DFT results

With r2SCAN+U, we obtain for CrUF6 (C2/m) a conventional cell volume of 296.3 Å³ and a number of formula units Z of 2.

With MS0, we obtain for CdIn2SeTe3 (P1) a unit cell volume (7 atoms) of 243.0 Å³ and a volume per atom of 34.72 Å³.

With r²SCAN, we obtain for Fr2RbBiH2F4 (I4/mmm) a unit cell volume (20 atoms) of 477.4 Å³.

Calculations on SrAg2Sn2 (I4/mmm) with r²SCAN yield a volume of the conventional unit cell of 256.6 Å³ and a number of formula units Z of 2.

With rev-vdW-DF2, we obtain for Zr5Ge3 (P63/mcm) a cell volume (16 atoms) of 314.4 Å³.

With PBE, we obtain for A15 Ta3Ge (Pm-3n) a unit cell volume of 138.8 Å³ and a number of atoms in the cell of 8.

With PBEsol, we obtain for NiAgPd2In2 (P3m1) a volume of the unit cell of 95.33 Å³ and a number of formula units Z of 1.

Calculations on PbGe2Si5 (P3m1) with vdW-DF-cx yield a volume of the conventional unit cell (Z = 1) of 183.9 Å³.

Calculations on HgGaBr4 (P-1) with MACE-MPA-0+D3(BJ) (machine-learned potential) yield a unit cell volume of 386.8 Å³ and a number of formula units Z of 2.

Calculations on BaCaSn2Sb4 (Cm) with r²SCAN yield a cell volume (16 atoms) of 546.1 Å³.

With PBE, we obtain for LiTaW3B5 (P-1) a volume of the conventional unit cell of 207.4 Å³, a number of atoms in the cell of 20 and a volume per atom of 10.37 Å³.

Calculations on MgAs4O8 (P-1) with r²SCAN (remark: doubtful: a label or description may not fit the structure that was computed) yield a unit cell volume of 185.9 Å³ and a number of formula units Z of 1.

Calculations on Ca3Sb2 (calcium antimonide) (P-3m1) with TM yield a volume of the conventional unit cell (Z = 1) of 160.9 Å³.

With PBE, we obtain for Nb2O5 (I4/mmm) (remark: doubtful) a unit-cell volume (14 atoms) of 268.0 Å³ and a volume per atom of 19.14 Å³.

Calculations on Pb2Zn5S7 (R3m) with HISS yield a conventional cell volume (hexagonal axes) of 962.6 Å³ and a number of formula units Z of 3.

Calculations on NaRuO2 (Fd-3m) with SCAN yield a unit cell volume (Z = 16) of 675.2 Å³.